| crystal | space group | theory | result |
|---|---|---|---|
| Sc2NiAg | Fm-3m | r2SCAN | minimum scandium–silver bond distance d_min 2.85 Å; minimum scandium–nickel bond distance d_min 2.85 Å |
| CoIr | I41/amd | r2SCAN | first-neighbor distance r(Co–Co) 2.61 Å; minimum cobalt–iridium bond distance d_min 2.61 Å |